Simulation summary

P-3m1 HfSe2(0001) on Fm-3m PbSe(111) by r²SCAN+rVV10 => interfacial work of separation 0.23 J/m2, minimum interfacial distance 3.18 Å, interface dipole Δ 0.79 eV
Ti$_4$Al$_2$ON (P$\bar{3}$m1) by r²SCAN with the coupling to phonons => r2SCAN electronic specific heat coefficient γ, including any spin-orbit correction 16.60 mJ/(mol K²)
CaGe2O5 (Pbam), (010) surface, ending in half a plane of Ge2O2 over O, from the bulk band edges by r²SCAN => CBM depth below vacuum 4.6 eV
SiSSe (P21/c), -1% uniaxial strain along [001] by GLLB-SC (remark: doubtful) => effective mass of electrons 0.73 m₀
low-temperature orthorhombic NaCN(001) surface (Pmmn), 4.9 Å slab by HSE06 => E$_{surf}$ 0.4 J/m2
Mn$_2$CrSe$_6$ (C2/m), T/K = 600 by r²SCAN+rVV10 => ω at 50% κ$_{ph}$ accumulation 55 cm-1, ω at 90% κ$_{ph}$ accumulation 101 cm-1
Na$_2$Ho$_2$B$_2$TeO$_{10}$ (P2$_1$/c) by r²SCAN => magnitude of C$_Q$(B) 2.63 MHz, highest B NQR frequency 1.35 MHz, principal EFG component V$_{zz}$ at the Te site 15.4 ×10²¹ V/m², tellurium electric field gradient (EFG) asymmetry parameter 0.29
Rb$_3$SbH$_2$ (P$\bar{1}$) by r²SCAN + SOC => valence-band spin splitting Δ$_v$ 0.00 meV, α (VB spin splitting) 0.00 eV Å, CB spin splitting 0.00 meV, spin-splitting parameter α of the conduction band 0.00 eV Å